{"compound": "Ba2Ti2O5", "space_group": "P4/mmm", "method": "r2SCAN+U", "energy above hull [meV/atom]": 60, "states at Fermi level [per eV per atom]": 0.13, "unenhanced Sommerfeld coefficient [mJ/(mol K²)]": 2.88, "density [g/cm³]": 5.75}
{"compound": "La1 Nb2 Ru2", "space_group": "I4/mmm", "method": "r²SCAN", "energy above hull [meV/atom]": 59, "cohesive energy [eV/atom]": 6.12, "states at Fermi level [per eV per atom]": 0.77, "unenhanced Sommerfeld coefficient [mJ/(mol K²)]": 9.10, "density [g/cm³]": 8.39}
{"compound": "Al2 Rh3 Zn1", "space_group": "P4/mmm", "method": "r²SCAN", "energy above hull [meV/atom]": 0.0, "cohesive energy [eV/atom]": 5.15, "states at Fermi level [per eV per atom]": 0.21, "unenhanced Sommerfeld coefficient [mJ/(mol K²)]": 2.94, "density [g/cm³]": 8.97}
{"compound": "K2 Rb1 Sb3 Sn1", "space_group": "Cm", "method": "r2SCAN+rVV10", "energy above hull [meV/atom]": 18, "cohesive energy [eV/atom]": 2.57, "states at Fermi level [per eV per atom]": 0.015, "unenhanced Sommerfeld coefficient [mJ/(mol K²)]": 0.28, "density [g/cm³]": 4.01, "formation energy with spin-orbit coupling [eV/atom]": -0.492}
{"compound": "Ti4Ir5Zn", "space_group": "P4/mmm", "method": "r²SCAN", "energy above hull [meV/atom]": 46, "cohesive energy [eV/atom]": 6.43, "states at Fermi level [per eV per atom]": 0.63, "unenhanced Sommerfeld coefficient [mJ/(mol K²)]": 14.7, "density [g/cm³]": 13.83, "formation energy with spin-orbit coupling [eV/atom]": -0.837}
{"compound": "Au1 Pd3 Te6", "space_group": "R3", "method": "r2SCAN+rVV10", "energy above hull [meV/atom]": 106, "cohesive energy [eV/atom]": 3.43, "states at Fermi level [per eV per atom]": 0.51, "unenhanced Sommerfeld coefficient [mJ/(mol K²)]": 12.1, "density [g/cm³]": 8.42, "formation energy with spin-orbit coupling [eV/atom]": -0.205}
{"compound": "CsCl-type ScCd", "method": "r²SCAN", "energy above hull [meV/atom]": 0.0, "cohesive energy [eV/atom]": 2.87, "states at Fermi level [per eV per atom]": 0.81, "unenhanced Sommerfeld coefficient [mJ/(mol K²)]": 3.80, "density [g/cm³]": 5.98}
{"compound": "Au1 Ba2 Sn2", "space_group": "C2/m", "method": "r²SCAN", "energy above hull [meV/atom]": 36, "cohesive energy [eV/atom]": 3.59, "states at Fermi level [per eV per atom]": 0.65, "unenhanced Sommerfeld coefficient [mJ/(mol K²)]": 7.70, "density [g/cm³]": 6.76, "formation energy with spin-orbit coupling [eV/atom]": -0.792}
{"compound": "Ag1 Cu6 Pt1", "space_group": "P4/mmm", "method": "r²SCAN", "energy above hull [meV/atom]": 45, "cohesive energy [eV/atom]": 4.03, "states at Fermi level [per eV per atom]": 0.24, "unenhanced Sommerfeld coefficient [mJ/(mol K²)]": 4.48, "density [g/cm³]": 11.18, "formation energy with spin-orbit coupling [eV/atom]": -0.037}
{"compound": "B1 Br6 Sc4", "space_group": "Pbam", "method": "r2SCAN+rVV10", "energy above hull [meV/atom]": 5, "cohesive energy [eV/atom]": 4.57, "states at Fermi level [per eV per atom]": 0.32, "unenhanced Sommerfeld coefficient [mJ/(mol K²)]": 8.4, "density [g/cm³]": 3.84}
{"compound": "Ir1 Ni1 Ru1 Ta1", "space_group": "Pmmm", "method": "r²SCAN", "energy above hull [meV/atom]": 7, "cohesive energy [eV/atom]": 6.97, "states at Fermi level [per eV per atom]": 0.55, "unenhanced Sommerfeld coefficient [mJ/(mol K²)]": 5.16, "density [g/cm³]": 15.99, "formation energy with spin-orbit coupling [eV/atom]": -0.468}
{"compound": "Pt2 S2 Y7", "space_group": "Imm2", "method": "r²SCAN", "energy above hull [meV/atom]": 70, "cohesive energy [eV/atom]": 5.50, "states at Fermi level [per eV per atom]": 0.71, "unenhanced Sommerfeld coefficient [mJ/(mol K²)]": 18.5, "density [g/cm³]": 6.60, "formation energy with spin-orbit coupling [eV/atom]": -1.306}